Task: estimate the r²SCAN+rVV10 result for Ta$_{2}$VSe$_{2}$S$_{4}$ in Cm, No. 8.
Answer: E$_{hull}$ 30 meV/atom, E$_{coh}$ per atom 5.46 eV/atom, mass density 6.39 g/cm3 and ΔH$_{f}$ (incl. SOC) -1.088 eV/atom